[MACE-MPA-0 (machine-learned potential)] Ru₂Ni₃Cu₂ [R3m, No. 160]: cell volume (hexagonal axes) = 258.3 Å³, number of formula units Z = 3
[r2SCAN meta-GGA] Sc₃ZrN₄ [P2/c, No. 13]: conventional cell volume (16 atoms) = 184.5 Å³
[optB86b-vdW] Li₂PdPt [P6̄m2, No. 187]: unit cell volume (4 atoms) = 54.84 Å³
[r2SCAN meta-GGA] Sc₃Ni₄Ge₄ [Immm, No. 71]: unit cell volume (Z = 2) = 328.7 Å³
[r2SCAN meta-GGA] KScTe₂ [R3̄m, No. 166]: volume of the conventional unit cell (hexagonal axes, 12 atoms) = 391.2 Å³, volume per atom = 32.60 Å³
[vdW-DF2] Mg₆SnAl [P4/mmm, No. 123]: conventional cell volume (8 atoms) = 182.0 Å³
[DFT (PBE)] BaIr₂B₂ [I4/mmm, No. 139]: volume of the conventional unit cell (10 atoms) = 179.3 Å³
[AM05] KSrAs [P4/nmm, No. 129]: unit-cell volume (Z = 2) = 225.2 Å³, volume per atom = 37.54 Å³